DFT results

Task: estimate the r²SCAN+rVV10 result for melt-quenched amorphous LaAlBaO<sub>x</sub>N<sub>y</sub> (La:Al:Ba = 61:29:10, O:N = 69:31) (remark: a learned potential made the glass; this method failed its lab check; its conductivities tend to be low).
Answer: k<sub>AF</sub> (T = 300 K) 0.675 W m-1 K-1 and thermal diffusivity coefficient at 300 K 0.338 mm²/s

Q: What does r2SCAN give for Mg<sub>2</sub>HfAu<sub>3</sub> (P4/mmm, no. 123)?
A: The size of the spin moment per hafnium atom with spin-orbit interaction included is 0.31 μB.

Task: estimate the r²SCAN+rVV10 result for SrCaRhGa (R3m, no. 160).
Answer: ε<sub>2</sub>^inter(0.5 eV) 87, ε<sub>2</sub>^inter(0.75 eV) 24, ε<sub>2</sub>^inter(1 eV) 11, ε<sub>2</sub>^inter(1.25 eV) 9.2, ε<sub>2</sub>^inter(1.5 eV) 12 and ε<sub>2</sub>^inter(2 eV) 9.8

Task: estimate the PBEsol result for Br substituting for Te (site 1 of 2) in LaYCu2O2Te2 (P4mm) (1 in 8).
Answer: energy of substitution 0.14 eV

Task: estimate the r2SCAN result for Ti<sub>5</sub>Ta<sub>3</sub>C<sub>4</sub> (R3m, no. 160).
Answer: DOS within ~0.4 eV of E<sub>F</sub> 0.605 states/eV per atom

Q: What does PET-MAD-S 1.6+D3(BJ) (machine-learned potential) give for Cu<sub>2</sub>ZnHfS<sub>4</sub> (I-42m, no. 121)?
A: The cell volume per atom is 19.3 Å³/atom.

Q: What does r2SCAN give for Ti<sub>4</sub>CuGa<sub>5</sub> (P4/m, no. 83)?
A: The ρ × λ (worst axis) is 17.6 ×10⁻¹⁶ Ω m².

Q: What does AM05 give for wolframite InTaO<sub>4</sub> (under +2.25% shear between [100] and [010])?
A: The E<sub>strain</sub> is 1.280 meV/atom and the tangential stress is 1.503 GPa.

Q: What does r²SCAN+rVV10 give for NpBi (Fm-3m)?
A: The ρ is 11.1 g cm⁻³.

Q: What does HSE06 give for PdPtAgAl (I4/mmm, no. 139) (keeping the PdPtAgGa lattice)?
A: The minimum optical phonon frequency ω<sub>min</sub> at the Γ point (imaginary modes negative) is 82.17 cm⁻¹.

Task: estimate the r²SCAN+U result for a SrCo(CO<sub>3</sub>)<sub>2</sub>(10-2) slab (P-1, no. 2) (terminated by O over O and SrCoC<sub>2</sub>O<sub>2</sub>).
Answer: surface energy σ 0.47 J/m²

Task: estimate the r²SCAN+rVV10 result for a random alloy of Se0.75Fe0.25O2 (P42/mbc) (remark: The cell didn't keep the structure that is given, since its atoms moved up to 1.6 Å from their sites, the atoms of one kind of site moved 0.96 Å together and it was strained by 8%, so its values are those of a distorted form).
Answer: ⟨Se–O⟩ bond length 1.84 Å and ⟨Fe–O⟩ bond length 1.85 Å